DFT results

At the r2SCAN level, the random-alloy phase of (GaxGd1−x)2O3 (x = 0.9165) (C2/m) shows an E_mix of 43.0 meV per atom, a regular-solution interaction parameter of 1.406 eV per shared site, a spin magnetisation per atom of 0.00 Bohr magnetons per atom, a mass per unit volume of 6.12 g/cc and a (V − V_Vegard)/V_Vegard of 1.5 %.
At the r2SCAN+rVV10 level, the random-alloy phase of Y3Zr3FeSb2 (P-62m) (remark: The cell didn't keep the structure that is given, since the atoms of one kind of site moved 0.24 Å together, so its values are those of a distorted form) shows an E_mix of 67.5 meV per atom, a regular-solution interaction parameter of 0.405 eV per shared site, a mass per unit volume of 6.45 g/cc and a (V − V_Vegard)/V_Vegard of -0.5 %.
According to r2SCAN, a random alloy of Al3.5Ni0.5C3 (R-3m) has an E_mix of 88.0 meV per atom, a regular-solution interaction parameter of 1.407 eV per shared site, a spin magnetisation per atom of 0.07 Bohr magnetons per atom, a mass per unit volume of 3.34 g/cc and a (V − V_Vegard)/V_Vegard of 1.0 %.
At the r2SCAN level, a random alloy of Sc0.25Zr0.75Ni2Sn (Fm-3m) shows an E_mix of -0.7 meV per atom, a regular-solution interaction parameter of -0.015 eV per shared site, a mass per unit volume of 8.57 g/cc and a (V − V_Vegard)/V_Vegard of 0.2 %.
According to r2SCAN, the random-alloy phase of GaxMo1−xAs (x = 0.633) (F-43m) (remark: The cell didn't keep the structure that is given, since its atoms moved up to 1.0 Å from their sites, so its values are those of a distorted form) has an E_mix of 28.0 meV per atom, a regular-solution interaction parameter of 0.241 eV per shared site, a spin magnetisation per atom of 0.08 Bohr magnetons per atom, a mass per unit volume of 5.72 g/cc and a (V − V_Vegard)/V_Vegard of -2.5 %.
According to r2SCAN, a random alloy of Lu0.5Gd1.5O3 (Ia-3) has an E_mix of 6.9 meV per atom, a regular-solution interaction parameter of 0.092 eV per shared site, a spin magnetisation per atom of 0.00 Bohr magnetons per atom, a mass per unit volume of 8.08 g/cc and a (V − V_Vegard)/V_Vegard of 0.0 %.
At the r2SCAN+rVV10 level, the random-alloy phase of ZrSe1.5S1.5 (P21/m) shows an E_mix of 10.3 meV per atom, a regular-solution interaction parameter of 0.055 eV per shared site, a mass per unit volume of 4.73 g/cc and a (V − V_Vegard)/V_Vegard of 0.7 %.
According to r2SCAN, the random-alloy phase of TixMn1−xB2 (x = 0.75) (P6/mmm) has an E_mix of 41.4 meV per atom, a regular-solution interaction parameter of 0.662 eV per shared site, a mass per unit volume of 4.68 g/cc and a (V − V_Vegard)/V_Vegard of 0.9 %.
According to r2SCAN, a random alloy of Ca0.5Sr0.5SiO3 (P-1) has an E_mix of 3.6 meV per atom, a regular-solution interaction parameter of 0.072 eV per shared site, a mass per unit volume of 3.48 g/cc and a (V − V_Vegard)/V_Vegard of 0.1 %.
According to r2SCAN, the random-alloy phase of CaZn1.2Ni3.8 (P6/mmm) has an E_mix of -50.0 meV per atom, a regular-solution interaction parameter of -0.329 eV per shared site, a spin magnetisation per atom of 0.16 Bohr magnetons per atom, a mass per unit volume of 6.75 g/cc and a (V − V_Vegard)/V_Vegard of -1.4 %.
At the r2SCAN level, the random-alloy phase of TixZr1−xSi2 (x = 0.5) (Cmcm) shows an E_mix of 29.2 meV per atom, a regular-solution interaction parameter of 0.350 eV per shared site, a mass per unit volume of 4.48 g/cc and a (V − V_Vegard)/V_Vegard of 0.7 %.
According to r2SCAN+U, the random-alloy phase of SrMoxRu1−xO3 (x = 0.5) (Pm-3m) has an E_mix of -26.8 meV per atom, a regular-solution interaction parameter of -0.537 eV per shared site, a spin magnetisation per atom of 0.00 Bohr magnetons per atom, a mass per unit volume of 6.25 g/cc and a (V − V_Vegard)/V_Vegard of -1.0 %.